When aluminium antimonide (F-43m) is calculated with DFT-LDA, the unit cell volume is 227.7 Å³ and the number of atoms in the cell is 8. We ran r2SCAN+U on ilmenite-type MnSnO3 (R-3) and found that its unit cell volume (hexagonal axes, 30 atoms) is 363.0 Å³. We ran r2SCAN+rVV10 on HfSn (P2_13) and found that its unit cell volume is 177.5 Å³ and its number of formula units Z is 4. When AgSb (P-6m2) is calculated with PBE+D3, the unit cell volume is 46.18 Å³ and the number of atoms in the cell is 2. When LaHfP2 (R-3m) is calculated with PET-MAD-S 1.6 (machine-learned potential), the cell volume (hexagonal axes, Z = 3) is 263.9 Å³. We ran DFT (PBEsol) on Sc4FeCo (I422) and found that its volume of the conventional unit cell (Z = 2) is 213.9 Å³. We ran r2SCAN meta-GGA on Hf2CdN (Cmcm) and found that its unit cell volume is 262.0 Å³ and its number of atoms in the cell is 16. When NaAgZnSiTe4 (I-4) is calculated with PET-OMat-S (machine-learned potential), the unit-cell volume (Z = 2) is 516.8 Å³. We ran DFT (PBE) on K2TaNbO6 (Pmm2) and found that its unit cell volume is 132.2 Å³ and its number of formula units Z is 1. We ran DFT-LDA on TiGeO4 (F-43m) and found that its cell volume (24 atoms) is 524.5 Å³. We ran r2SCAN meta-GGA on Mo6ZnP (Pm-3) and found that its volume of the conventional unit cell is 116.6 Å³ and its number of formula units Z is 1. When rock-salt zinc monoxide is calculated with PET-OMat-S (machine-learned potential), the cell volume (8 atoms) is 81.78 Å³ and the volume per atom is 10.22 Å³. We ran DFT (PBE) on Pb3ZrSn2O9 (Cm) and found that its unit cell volume is 444.7 Å³ and its number of atoms in the cell is 30. We ran RPBE on TiP-type hafnium monophosphide (P6_3/mmc) and found that its unit cell volume is 146.9 Å³, its number of formula units Z is 4 and its volume per atom is 18.36 Å³. We ran r2SCAN+rVV10+SOC on Be2MgCdSe4 (I-4) and found that its cell volume V is 344.0 Å³ and its number of formula units Z is 2. When Lu2PdSi3 (C2221) is calculated with r2SCAN meta-GGA, the cell volume (Z = 4) is 443.5 Å³. We ran PET-OMat-S (machine-learned potential) on WCo3In2 (P4/mmm) and found that its volume of the conventional unit cell (6 atoms) is 87.45 Å³. We ran PET-OMat-S (machine-learned potential) on Ga2AlPSb2 (P3m1) and found that its unit cell volume (Z = 1) is 160.1 Å³. We ran PET-OMAD-S (machine-learned potential) on HP3-silicon(IV) sulfide and found that its unit cell volume (12 atoms) is 261.2 Å³. We ran r2SCAN meta-GGA on hexagonal Nb5Ge3 and found that its volume of the unit cell (16 atoms) is 270.7 Å³. When Na2N3Br (P4/mbm) is calculated with r2SCAN meta-GGA, the volume of the unit cell is 202.8 Å³, the number of formula units Z is 2 and the volume per atom is 16.90 Å³. We ran SevenNet-l3i5 (machine-learned potential) on Rh4Ga3Ge (P4/mmm) and found that its cell volume (8 atoms) is 114.4 Å³. When Ti3WN6 (P-3) is calculated with r2SCAN meta-GGA, the unit cell volume is 788.4 Å³ and the number of formula units Z is 6. We ran DFT-LDA on zinc-blende indium monophosphide and found that its cell volume (Z = 4) is 197.4 Å³.